DFT results

SOGGA11 gives CuAuSn (R-3m) a conventional cell volume (hexagonal axes) of 357.1 Å³ and a number of formula units Z of 6.